* KNa5Bi2 (P3m1): r2SCAN+rVV10 shifted to the HSE06 gap computed optical absorption onset relative to E_g 0.18 eV, optical absorption edge at 10 μm⁻¹ (direct transitions only) 1.81 eV, direct-transition absorption coefficient α(589 nm) 28 per μm, limiting efficiency of a 0.5-micrometre-thick solar cell based on the direct absorption spectrum 3.1 %
* Co1 K5 O2 Po1 (P4/mmm): r2SCAN+rVV10 shifted to the HSE06 gap computed optical absorption onset relative to E_g 0.00 eV, optical absorption edge at 10 μm⁻¹ (direct transitions only) 2.52 eV, direct-transition absorption coefficient α(589 nm) 0.00 per μm, limiting efficiency of a 0.5-micrometre-thick solar cell based on the direct absorption spectrum 16.2 %
* Pd1 Rb2 Sb2 (Cmcm): r2SCAN+rVV10 shifted to the HSE06 gap computed optical absorption onset relative to E_g 0.29 eV, optical absorption edge at 10 μm⁻¹ (direct transitions only) 1.63 eV, direct-transition absorption coefficient α(589 nm) 54 per μm, limiting efficiency of a 0.5-micrometre-thick solar cell based on the direct absorption spectrum 23.9 %
* C20H20N6NiO10 (P-1): r2SCAN+rVV10 shifted to the HSE06 gap computed optical absorption onset relative to E_g 0.31 eV, optical absorption edge at 10 μm⁻¹ (direct transitions only) 4.25 eV, direct-transition absorption coefficient α(589 nm) 0.00 per μm, limiting efficiency of a 0.5-micrometre-thick solar cell based on the direct absorption spectrum 8.2 %
* O3 Sr1 V1 (P2_1/m): r2SCAN+U shifted to the HSE06 gap computed optical absorption onset relative to E_g 0.10 eV, optical absorption edge at 10 μm⁻¹ (direct transitions only) 4.30 eV, direct-transition absorption coefficient α(589 nm) 0.00 per μm, limiting efficiency of a 0.5-micrometre-thick solar cell based on the direct absorption spectrum 7.4 %
* Ca1 O9 P3 (C222_1): r2SCAN shifted to the HSE06 gap computed optical absorption onset relative to E_g 0.01 eV, optical absorption edge at 10 μm⁻¹ (direct transitions only) 0.99 eV, limiting efficiency of a 0.5-micrometre-thick solar cell based on the direct absorption spectrum 28.8 %
* Al1 Cu1 Se3 Sr1 (P2_1/m): r2SCAN shifted to the HSE06 gap computed optical absorption onset relative to E_g 0.05 eV, optical absorption edge at 10 μm⁻¹ (direct transitions only) 3.21 eV, direct-transition absorption coefficient α(589 nm) 0.87 per μm, limiting efficiency of a 0.5-micrometre-thick solar cell based on the direct absorption spectrum 21.0 %
* Ce2 K2 Np1 S6 (C2/m): r2SCAN+rVV10 shifted to the HSE06 gap computed optical absorption onset relative to E_g 0.03 eV, optical absorption edge at 10 μm⁻¹ (direct transitions only) 2.36 eV, direct-transition absorption coefficient α(589 nm) 0.00 per μm, limiting efficiency of a 0.5-micrometre-thick solar cell based on the direct absorption spectrum 10.7 %
* C4H3NO4S4 (P2_1/c): r2SCAN+rVV10 shifted to the HSE06 gap computed optical absorption onset relative to E_g 0.23 eV, optical absorption edge at 10 μm⁻¹ (direct transitions only) 2.24 eV, direct-transition absorption coefficient α(589 nm) 0.00 per μm, limiting efficiency of a 0.5-micrometre-thick solar cell based on the direct absorption spectrum 15.5 %
* SiS (Cmc21): r2SCAN+rVV10 shifted to the HSE06 gap computed optical absorption onset relative to E_g 0.14 eV, optical absorption edge at 10 μm⁻¹ (direct transitions only) 4.23 eV, limiting efficiency of a 0.5-micrometre-thick solar cell based on the direct absorption spectrum 24.5 %
* Ac1 K1 Po2 (R-3m): r2SCAN+rVV10 shifted to the HSE06 gap computed optical absorption onset relative to E_g 0.39 eV, optical absorption edge at 10 μm⁻¹ (direct transitions only) 2.71 eV, direct-transition absorption coefficient α(589 nm) 0.00 per μm, limiting efficiency of a 0.5-micrometre-thick solar cell based on the direct absorption spectrum 8.8 %
* stannite CuZn2InS4 (I-42m): r2SCAN shifted to the HSE06 gap computed optical absorption onset relative to E_g 0.03 eV, optical absorption edge at 10 μm⁻¹ (direct transitions only) 3.29 eV, direct-transition absorption coefficient α(589 nm) 1.4 per μm, limiting efficiency of a 0.5-micrometre-thick solar cell based on the direct absorption spectrum 20.3 %
* Au1 O2 Ra1 (C2/m): r2SCAN shifted to the HSE06 gap computed optical absorption onset relative to E_g 0.72 eV, optical absorption edge at 10 μm⁻¹ (direct transitions only) 3.77 eV, direct-transition absorption coefficient α(589 nm) 0.00 per μm, limiting efficiency of a 0.5-micrometre-thick solar cell based on the direct absorption spectrum 2.7 %
* At1 O6 Sr2 Tl1 (R3): r2SCAN shifted to the HSE06 gap computed optical absorption onset relative to E_g 0.83 eV, optical absorption edge at 10 μm⁻¹ (direct transitions only) 2.55 eV, direct-transition absorption coefficient α(589 nm) 0.00 per μm, limiting efficiency of a 0.5-micrometre-thick solar cell based on the direct absorption spectrum 7.5 %
* Ag1 Cl6 Hg1 Np1 (P312): r2SCAN+rVV10 shifted to the HSE06 gap computed optical absorption onset relative to E_g 0.21 eV, optical absorption edge at 10 μm⁻¹ (direct transitions only) 2.16 eV, direct-transition absorption coefficient α(589 nm) 6.1 per μm, limiting efficiency of a 0.5-micrometre-thick solar cell based on the direct absorption spectrum 23.1 %
* Se3 Th1 (P2_1/m): r2SCAN+rVV10 shifted to the HSE06 gap computed optical absorption onset relative to E_g 0.40 eV, optical absorption edge at 10 μm⁻¹ (direct transitions only) 3.58 eV, direct-transition absorption coefficient α(589 nm) 0.00 per μm, limiting efficiency of a 0.5-micrometre-thick solar cell based on the direct absorption spectrum 10.8 %
* B1 F4 Hg1 In1 (C2/m): r2SCAN+rVV10 shifted to the HSE06 gap computed optical absorption onset relative to E_g 1.18 eV, optical absorption edge at 10 μm⁻¹ (direct transitions only) 2.35 eV, direct-transition absorption coefficient α(589 nm) 0.85 per μm, limiting efficiency of a 0.5-micrometre-thick solar cell based on the direct absorption spectrum 11.5 %
* As2 Au1 Cu1 Rb4 (C2/m): r2SCAN+rVV10 shifted to the HSE06 gap computed optical absorption onset relative to E_g 0.50 eV, optical absorption edge at 10 μm⁻¹ (direct transitions only) 2.46 eV, direct-transition absorption coefficient α(589 nm) 0.49 per μm, limiting efficiency of a 0.5-micrometre-thick solar cell based on the direct absorption spectrum 18.3 %
* I4 K1 Nb1 O1 (C2): r2SCAN+rVV10 shifted to the HSE06 gap computed optical absorption onset relative to E_g 0.32 eV, optical absorption edge at 10 μm⁻¹ (direct transitions only) 1.92 eV, direct-transition absorption coefficient α(589 nm) 20 per μm, limiting efficiency of a 0.5-micrometre-thick solar cell based on the direct absorption spectrum 22.7 %
* Bi2 Mg2 Sr1 (P-3m1): r2SCAN shifted to the HSE06 gap + spin-orbit coupling computed optical absorption onset relative to E_g 0.28 eV, optical absorption edge at 10 μm⁻¹ (direct transitions only) 1.87 eV, direct-transition absorption coefficient α(589 nm) 21 per μm, limiting efficiency of a 0.5-micrometre-thick solar cell based on the direct absorption spectrum 14.4 %
* Ba3SrN2F2 (Cm): r2SCAN shifted to the HSE06 gap computed optical absorption onset relative to E_g 0.12 eV, optical absorption edge at 10 μm⁻¹ (direct transitions only) 3.15 eV, direct-transition absorption coefficient α(589 nm) 0.00 per μm, limiting efficiency of a 0.5-micrometre-thick solar cell based on the direct absorption spectrum 16.2 %
* Ac1 S4 Ta1 (I4_1/amd): r2SCAN+rVV10 shifted to the HSE06 gap computed optical absorption onset relative to E_g 0.46 eV, optical absorption edge at 10 μm⁻¹ (direct transitions only) 3.56 eV, direct-transition absorption coefficient α(589 nm) 0.00 per μm, limiting efficiency of a 0.5-micrometre-thick solar cell based on the direct absorption spectrum 2.9 %
* Fe2 Mn1 O12 P3 (C2/c): r2SCAN+U shifted to the HSE06 gap computed optical absorption onset relative to E_g 0.07 eV, optical absorption edge at 10 μm⁻¹ (direct transitions only) 2.57 eV, direct-transition absorption coefficient α(589 nm) 0.00 per μm, limiting efficiency of a 0.5-micrometre-thick solar cell based on the direct absorption spectrum 15.9 %
* Cr1 Cu1 Ge1 S4 (Imma): r2SCAN shifted to the HSE06 gap computed optical absorption onset relative to E_g 0.11 eV, optical absorption edge at 10 μm⁻¹ (direct transitions only) 2.03 eV, direct-transition absorption coefficient α(589 nm) 12 per μm, limiting efficiency of a 0.5-micrometre-thick solar cell based on the direct absorption spectrum 23.4 %